Calculated properties

In₃S₄ (space group P-3m1, trigonal) by DFT-r2SCAN → unit cell volume (Z = 1) 183.1 Å³, volume per atom 26.16 Å³
LaPd2Al2 (space group P4/nmm) by optB88-vdW → unit cell volume 198.8 Å³, number of atoms in the cell 10
KPb2C2O6F (space group P63/mmc) by DFT (LDA) → unit cell volume (Z = 2) 316.6 Å³, volume per atom 13.19 Å³
CsCd₂As₂ (space group I4/mmm, tetragonal) by DFT-PBEsol → unit cell volume 276.6 Å³, number of atoms in the cell 10
In5As2Sb3 (space group R3m) by DFT-PBEsol → unit cell volume (hexagonal axes) 958.6 Å³, number of atoms in the cell 30
Ti₃Ru₃AsP₂ (space group P3, trigonal) by r²SCAN+rVV10 → unit cell volume 251.8 Å³, number of atoms in the cell 18
CdPbBr6 (space group R-3) by SevenNet-l3i5 (machine-learned potential) → unit cell volume (hexagonal axes) 773.3 Å³, number of atoms in the cell 24
elemental selenium (Se) (space group P3₁21, trigonal) by PBE+D3(BJ) → unit cell volume (3 atoms) 73.29 Å³
Pb₂ZnS₃ (space group Cmcm, orthorhombic) by DFT-r2SCAN → unit cell volume (24 atoms) 569.2 Å³, volume per atom 23.72 Å³
ScCu2Ga3 (space group P6/mmm) by PET-OMAD-S (machine-learned potential) → unit cell volume 91.14 Å³, number of atoms in the cell 6
CdMnV₂O₆ (space group Pmma, orthorhombic) by PBE+U → unit cell volume 321.2 Å³, number of atoms in the cell 20, volume per atom 16.06 Å³
silver bismuthate (AgBiO₃) (space group C2/m, monoclinic) by DFT-PBEsol → unit cell volume (Z = 4) 301.8 Å³
PtCu2 (space group I4/mmm) by SevenNet-l3i5 (machine-learned potential) → unit cell volume 79.38 Å³, number of formula units Z 2
BaSr₂Zr₃O₉ (space group P4/mmm, tetragonal) by DFT-PBEsol → unit cell volume (Z = 1) 213.9 Å³
NbWO₄ (space group P-42₁m, tetragonal) by DFT-PBEsol → unit cell volume 136.1 Å³, number of atoms in the cell 12
ZrTi₃C₄ (space group I4/mmm, tetragonal) by SevenNet-l3i5 (machine-learned potential) → unit cell volume 176.1 Å³, number of formula units Z 2
K2TiWN4 (space group I-4) by DFT-r2SCAN → unit cell volume 277.8 Å³, number of formula units Z 2
LaPtRh2O6 (space group Cmmm) by DFT-r2SCAN → unit cell volume (Z = 2) 245.6 Å³
NiB (space group P63/mmc) by DFT-PBEsol → unit cell volume (Z = 2) 33.30 Å³
Zr₃C₂N (space group P-3m1, trigonal) by MACE-MPA-0 (machine-learned potential) → unit cell volume 77.03 Å³, number of formula units Z 1, volume per atom 12.84 Å³
tungsten diphosphide (WP₂) (space group Cmc2₁, orthorhombic) by OFR2 → unit cell volume (12 atoms) 176.6 Å³
ordered MoAs₀.₂₅P₁.₇₅ (space group P1, triclinic) by DFT-PBEsol → unit cell volume 176.1 Å³, number of atoms in the cell 12
Rb₃Pr₂BiS₆ (space group C2/m, monoclinic) by r²SCAN+rVV10 → unit cell volume (24 atoms) 699.6 Å³
gallium monosulfide (GaS) (space group I4/mmm, tetragonal) by DFT-HSE06 → unit cell volume (Z = 4) 143.1 Å³, volume per atom 17.88 Å³
Bi2InSe4I (space group Cmcm) by r²SCAN+rVV10 → unit cell volume (32 atoms) 947.8 Å³
Ni₂AsPO₈ (space group Imm2, orthorhombic) by DFT-PBEsol → unit cell volume (Z = 2) 211.4 Å³
TaPtS2Se2 (space group C2/m) by DFT (LDA) → unit cell volume (12 atoms) 239.0 Å³
CaZrNb₂B₈ (space group Immm, orthorhombic) by BEEF-vdW → unit cell volume (24 atoms) 240.0 Å³, volume per atom 10.00 Å³
NbAl5 (space group Amm2) by HSE03 → unit cell volume 195.7 Å³, number of atoms in the cell 12
CaScAsO (space group Pmma, orthorhombic) by DFT-r2SCAN → unit cell volume (Z = 2) 165.0 Å³, volume per atom 20.63 Å³
Ti₂VAu (space group Ama2, orthorhombic) by DFT-HSE06 → unit cell volume (16 atoms) 248.5 Å³, volume per atom 15.53 Å³
titanium(IV) telluride (TiTe₂) (space group P6₃/mmc, hexagonal) by r²SCAN+D3(BJ) → unit cell volume 166.9 Å³, number of formula units Z 2